crystal	space group	functional	result
Al1 Ca8 Sn2	Immm	r²SCAN	unscreened Drude plasma frequency ħω_p 2.41 eV; smallest principal Drude plasma energy ħω_p 1.58 eV; lowest plasmon excitation energy 10.89 eV; fraction of incident sunlight absorbed by an opaque specimen 51 %; VLT (10 nm film) 27 %; width of the hyperbolic region 0.00 eV
Al1 Cu8	I4/mmm	r²SCAN	unscreened Drude plasma frequency ħω_p 8.29 eV; smallest principal Drude plasma energy ħω_p 8.15 eV; lowest plasmon excitation energy 11.12 eV; Q<sub>LSP</sub> (−ε′/ε″) at 633 nm 2.8; fraction of incident sunlight absorbed by an opaque specimen 18 %; VLT (10 nm film) 46 %
Cu1 Sc1 Y2	Pnma	r²SCAN	unscreened Drude plasma frequency ħω_p 1.20 eV; smallest principal Drude plasma energy ħω_p 1.06 eV; lowest plasmon excitation energy 12.25 eV; Q<sub>LSP</sub> (−ε′/ε″) at 633 nm 0.10; fraction of incident sunlight absorbed by an opaque specimen 43 %; VLT (10 nm film) 26 %
Co3 Sn7	Im-3m	r²SCAN	unscreened Drude plasma frequency ħω_p 1.63 eV; lowest plasmon excitation energy 15.28 eV; fraction of incident sunlight absorbed by an opaque specimen 41 %; VLT (10 nm film) 14 %; mean ε2 over 800–2500 nm (interband only, no Drude term) 43
Al2 Cu3 Pd1	C2/m	r²SCAN	unscreened Drude plasma frequency ħω_p 6.71 eV; smallest principal Drude plasma energy ħω_p 5.96 eV; lowest plasmon excitation energy 16.91 eV; Q<sub>LSP</sub> (−ε′/ε″) at 633 nm 0.91; fraction of incident sunlight absorbed by an opaque specimen 28 %; VLT (10 nm film) 38 %
Au1 Ga1 Mg1	P-62m	r²SCAN	unscreened Drude plasma frequency ħω_p 5.90 eV; smallest principal Drude plasma energy ħω_p 5.61 eV; lowest plasmon excitation energy 11.12 eV; Q<sub>LSP</sub> (−ε′/ε″) at 633 nm 0.69; fraction of incident sunlight absorbed by an opaque specimen 28 %; VLT (10 nm film) 23 %
Ir2 La2 Si1	C2/c	r²SCAN	unscreened Drude plasma frequency ħω_p 2.55 eV; smallest principal Drude plasma energy ħω_p 2.20 eV; lowest plasmon excitation energy 13.03 eV; fraction of incident sunlight absorbed by an opaque specimen 47 %; VLT (10 nm film) 26 %; width of the hyperbolic region 0.00 eV
Ba2 Bi4 Pd1 Rh1	Amm2	r²SCAN+rVV10	unscreened Drude plasma frequency ħω_p 2.96 eV; smallest principal Drude plasma energy ħω_p 1.95 eV; lowest plasmon excitation energy 11.34 eV; Q<sub>LSP</sub> (−ε′/ε″) at 633 nm 0.09; fraction of incident sunlight absorbed by an opaque specimen 47 %; VLT (10 nm film) 35 %
Ge4 Rh7 Y3	C2/m	r²SCAN	unscreened Drude plasma frequency ħω_p 2.47 eV; smallest principal Drude plasma energy ħω_p 2.04 eV; lowest plasmon excitation energy 15.73 eV; Q<sub>LSP</sub> (−ε′/ε″) at 633 nm 0.02; fraction of incident sunlight absorbed by an opaque specimen 42 %; VLT (10 nm film) 21 %
Ni1 P1 Pd1	P-62m	r²SCAN	unscreened Drude plasma frequency ħω_p 3.94 eV; fraction of incident sunlight absorbed by an opaque specimen 45 %; VLT (10 nm film) 29 %; mean ε2 over 800–2500 nm (interband only, no Drude term) 25
Al1 Ga2 Pt4 Sr1	R-3m	r²SCAN	unscreened Drude plasma frequency ħω_p 5.35 eV; smallest principal Drude plasma energy ħω_p 3.55 eV; lowest plasmon excitation energy 12.93 eV; Q<sub>LSP</sub> (−ε′/ε″) at 633 nm 0.29; fraction of incident sunlight absorbed by an opaque specimen 35 %; VLT (10 nm film) 28 %
Rh6 W1 Zr1	P4/mmm	r²SCAN	unscreened Drude plasma frequency ħω_p 5.44 eV; lowest plasmon excitation energy 9.97 eV; fraction of incident sunlight absorbed by an opaque specimen 35 %; VLT (10 nm film) 10 %; width of the hyperbolic region 0.00 eV; mean ε2 over 800–2500 nm (interband only, no Drude term) 40
Hf2 Sb3 Te1	Cm	r²SCAN+rVV10	unscreened Drude plasma frequency ħω_p 3.01 eV; smallest principal Drude plasma energy ħω_p 2.48 eV; lowest plasmon excitation energy 17.63 eV; fraction of incident sunlight absorbed by an opaque specimen 53 %; VLT (10 nm film) 22 %; width of the hyperbolic region 0.00 eV
La2 Ni1	P-62m	r²SCAN	unscreened Drude plasma frequency ħω_p 3.05 eV; smallest principal Drude plasma energy ħω_p 2.83 eV; lowest plasmon excitation energy 8.77 eV; Q<sub>LSP</sub> (−ε′/ε″) at 633 nm 0.00; fraction of incident sunlight absorbed by an opaque specimen 39 %; VLT (10 nm film) 21 %
Hf2CoP	P21/m	r²SCAN	unscreened Drude plasma frequency ħω_p 3.51 eV; smallest principal Drude plasma energy ħω_p 2.69 eV; lowest plasmon excitation energy 19.52 eV; fraction of incident sunlight absorbed by an opaque specimen 48 %; VLT (10 nm film) 30 %; width of the hyperbolic region 0.00 eV
Y4GeAsTe2	P2/m	r²SCAN+rVV10	unscreened Drude plasma frequency ħω_p 3.48 eV; smallest principal Drude plasma energy ħω_p 3.15 eV; lowest plasmon excitation energy 0.99 eV; transparency window width above the plasmon energy 0.04 eV; fraction of incident sunlight absorbed by an opaque specimen 64 %; VLT (10 nm film) 44 %
Ga3 Mg3 Sn1	Cmmm	r²SCAN	unscreened Drude plasma frequency ħω_p 5.28 eV; smallest principal Drude plasma energy ħω_p 4.57 eV; lowest plasmon excitation energy 13.08 eV; Q<sub>LSP</sub> (−ε′/ε″) at 633 nm 1.5; fraction of incident sunlight absorbed by an opaque specimen 20 %; VLT (10 nm film) 21 %
Mg4 Rh4 Y3	Immm	r²SCAN	unscreened Drude plasma frequency ħω_p 3.50 eV; smallest principal Drude plasma energy ħω_p 3.13 eV; lowest plasmon excitation energy 8.75 eV; Q<sub>LSP</sub> (−ε′/ε″) at 633 nm 0.41; fraction of incident sunlight absorbed by an opaque specimen 36 %; VLT (10 nm film) 24 %
Cu1 Pt2 Sc1 Sr1	I-4m2	r²SCAN	unscreened Drude plasma frequency ħω_p 3.35 eV; smallest principal Drude plasma energy ħω_p 3.26 eV; lowest plasmon excitation energy 9.10 eV; Q<sub>LSP</sub> (−ε′/ε″) at 633 nm 0.05; fraction of incident sunlight absorbed by an opaque specimen 49 %; VLT (10 nm film) 33 %
Ag1 Au6 Zn2	C2/m	r²SCAN	unscreened Drude plasma frequency ħω_p 7.81 eV; smallest principal Drude plasma energy ħω_p 7.07 eV; Q<sub>LSP</sub> (−ε′/ε″) at 633 nm 3.5; fraction of incident sunlight absorbed by an opaque specimen 19 %; VLT (10 nm film) 50 %; width of the hyperbolic region 0.00 eV
Rh1 Zn1 Zr2	P4/mmm	r²SCAN	unscreened Drude plasma frequency ħω_p 4.43 eV; smallest principal Drude plasma energy ħω_p 4.16 eV; lowest plasmon excitation energy 15.29 eV; Q<sub>LSP</sub> (−ε′/ε″) at 633 nm 0.20; fraction of incident sunlight absorbed by an opaque specimen 41 %; VLT (10 nm film) 24 %
Ir1 Nb4 Rh5	P-1	r²SCAN	unscreened Drude plasma frequency ħω_p 3.79 eV; smallest principal Drude plasma energy ħω_p 3.39 eV; lowest plasmon excitation energy 10.08 eV; fraction of incident sunlight absorbed by an opaque specimen 35 %; VLT (10 nm film) 13 %; width of the hyperbolic region 0.00 eV
La2 Rh1 Zn16	R3m	r²SCAN	unscreened Drude plasma frequency ħω_p 3.09 eV; smallest principal Drude plasma energy ħω_p 3.00 eV; lowest plasmon excitation energy 12.65 eV; Q<sub>LSP</sub> (−ε′/ε″) at 633 nm 0.27; fraction of incident sunlight absorbed by an opaque specimen 33 %; VLT (10 nm film) 18 %
Al5 Mn2 Ta1	I4/mmm	r²SCAN	unscreened Drude plasma frequency ħω_p 3.59 eV; smallest principal Drude plasma energy ħω_p 3.32 eV; lowest plasmon excitation energy 17.79 eV; fraction of incident sunlight absorbed by an opaque specimen 44 %; VLT (10 nm film) 21 %; width of the hyperbolic region 0.00 eV
Cu1 P2 Sm1	I4/mmm	r²SCAN	unscreened Drude plasma frequency ħω_p 4.97 eV; smallest principal Drude plasma energy ħω_p 1.29 eV; lowest plasmon excitation energy 17.26 eV; fraction of incident sunlight absorbed by an opaque specimen 48 %; VLT (10 nm film) 35 %; width of the hyperbolic region 0.45 eV
Ir1 Mg1 Sr1	Pnma	r²SCAN	unscreened Drude plasma frequency ħω_p 3.11 eV; smallest principal Drude plasma energy ħω_p 2.85 eV; lowest plasmon excitation energy 7.40 eV; fraction of incident sunlight absorbed by an opaque specimen 46 %; VLT (10 nm film) 28 %; width of the hyperbolic region 0.00 eV
B5 Ge1 Ni12	Immm	r²SCAN	unscreened Drude plasma frequency ħω_p 2.80 eV; smallest principal Drude plasma energy ħω_p 2.58 eV; lowest plasmon excitation energy 21.44 eV; Q<sub>LSP</sub> (−ε′/ε″) at 633 nm 0.33; fraction of incident sunlight absorbed by an opaque specimen 36 %; VLT (10 nm film) 24 %
La1 Mg2 N2	P-3m1	r²SCAN	unscreened Drude plasma frequency ħω_p 4.05 eV; smallest principal Drude plasma energy ħω_p 0.45 eV; lowest plasmon excitation energy 1.99 eV; interband absorption edge 1.17 eV; transparency window width above the plasmon energy 0.00 eV; fraction of incident sunlight absorbed by an opaque specimen 59 %
Au3 Ba4	C2/m	r²SCAN	unscreened Drude plasma frequency ħω_p 2.41 eV; smallest principal Drude plasma energy ħω_p 2.07 eV; lowest plasmon excitation energy 2.97 eV; transparency window width above the plasmon energy 0.36 eV; Q<sub>LSP</sub> (−ε′/ε″) at 633 nm 1.1; fraction of incident sunlight absorbed by an opaque specimen 41 %
Ga1 Pt1 Tb1	Pnma	r²SCAN	unscreened Drude plasma frequency ħω_p 4.08 eV; smallest principal Drude plasma energy ħω_p 3.34 eV; lowest plasmon excitation energy 14.44 eV; Q<sub>LSP</sub> (−ε′/ε″) at 633 nm 0.21; fraction of incident sunlight absorbed by an opaque specimen 41 %; VLT (10 nm film) 36 %
Y2 Zn2 Zr3	R3m	r²SCAN	unscreened Drude plasma frequency ħω_p 1.41 eV; smallest principal Drude plasma energy ħω_p 0.98 eV; lowest plasmon excitation energy 14.01 eV; fraction of incident sunlight absorbed by an opaque specimen 41 %; VLT (10 nm film) 19 %; width of the hyperbolic region 0.00 eV
Ga4 Pt1 Rh5	P4/mmm	r²SCAN	unscreened Drude plasma frequency ħω_p 4.05 eV; smallest principal Drude plasma energy ħω_p 2.60 eV; lowest plasmon excitation energy 19.54 eV; Q<sub>LSP</sub> (−ε′/ε″) at 633 nm 0.05; fraction of incident sunlight absorbed by an opaque specimen 41 %; VLT (10 nm film) 24 %